Computed values

Calculations on CaY2Cu2Al7 (R-3m, no. 166) with DFT-r2SCAN yield a unit cell volume (hexagonal axes, Z = 3) of 668.2 Å³.

Calculations on Mo3Rh2Cu3 (R32, no. 155) with MACE-MPA-0 (machine-learned potential) yield a unit cell volume (hexagonal axes, 24 atoms) of 342.5 Å³ and a volume per atom of 14.27 Å³.

Calculations on Ta2Ru3IrAl2 (P4mm, no. 99) with DFT-r2SCAN yield a unit cell volume (Z = 1) of 116.5 Å³.

With PET-MAD-S 1.6 (machine-learned potential), we obtain for PtPd2Ga (Fmmm, no. 69) a unit cell volume (Z = 8) of 475.8 Å³ and a volume per atom of 14.87 Å³.

Calculations on Ti4LiAg (P4/mmm) with DFT-r2SCAN yield a unit cell volume of 107.7 Å³, a number of atoms in the cell of 6 and a volume per atom of 17.96 Å³.

Calculations on silicon carbide (P-3m1, no. 164) with DFT-HSE06 yield a unit cell volume (12 atoms) of 125.9 Å³.

With SevenNet-0 (machine-learned potential), we obtain for WFe2Al (P4/mmm, no. 123) a unit cell volume (4 atoms) of 52.30 Å³.

Calculations on LuTe2S (Cmcm, no. 63) with r2SCAN+rVV10 yield a unit cell volume (Z = 4) of 416.3 Å³ and a volume per atom of 26.02 Å³.

With PET-OMat-S (machine-learned potential), we obtain for Sr2YScAg4Zn2 (C222) a unit cell volume of 501.9 Å³, a number of atoms in the cell of 20 and a volume per atom of 25.09 Å³.

Calculations on ordered In0.5Ga0.5N (P3m1, no. 156) with DFT-PBEsol yield a unit cell volume of 53.57 Å³ and a number of atoms in the cell of 4.

With PET-OMat-S (machine-learned potential), we obtain for Cu3AlNi2 (P3m1, no. 156) a unit cell volume (6 atoms) of 71.49 Å³.

Calculations on K2SiF2Br2Cl2 (Fmmm, no. 69) with DFT-HSE06 yield a unit cell volume of 927.9 Å³ and a number of formula units Z of 4.

With PET-OMat-S (machine-learned potential), we obtain for Sr2Cu2In2Se5S (Cm) a unit cell volume (24 atoms) of 572.5 Å³.

Calculations on ScGa2N3 (Imm2, no. 44) with DFT-r2SCAN yield a unit cell volume (12 atoms) of 149.2 Å³.

Calculations on GaAlNAs (P3m1, no. 156) with DFT-PBEsol yield a unit cell volume of 65.78 Å³ and a number of atoms in the cell of 4.

With DFT-r2SCAN, we obtain for Pd4Au (Immm, no. 71) a unit cell volume (Z = 2) of 154.3 Å³.

With DFT-r2SCAN, we obtain for SrTiPt2Zn (I-4m2, no. 119) a unit cell volume (10 atoms) of 201.2 Å³.

Calculations on HfZrTi2O8 (Pm, no. 6) with DFT-PBEsol yield a unit cell volume of 224.1 Å³ and a number of formula units Z of 1.

Calculations on zinc tin phosphide (P-4m2, no. 115) with DFT-r2SCAN yield a unit cell volume of 90.32 Å³, a number of formula units Z of 1 and a volume per atom of 22.58 Å³.

With DFT-PBEsol, we obtain for La3SiN (Cmcm) a unit cell volume (20 atoms) of 472.9 Å³.

With DFT-r2SCAN, we obtain for AgCuO2 (C2/m, no. 12) a unit cell volume of 96.08 Å³, a number of atoms in the cell of 8 and a volume per atom of 12.01 Å³.

Calculations on Al3NP2 (P3m1, no. 156) with PET-MAD-S 1.6+D3(BJ) (machine-learned potential) yield a unit cell volume (Z = 1) of 99.95 Å³.

With PET-OMat-S (machine-learned potential), we obtain for MoMn2B4 (Immm, no. 71) a unit cell volume (14 atoms) of 119.3 Å³.

With r2SCAN+rVV10, we obtain for HfNbSeTe3 (Pm) a unit cell volume of 164.5 Å³ and a number of atoms in the cell of 6.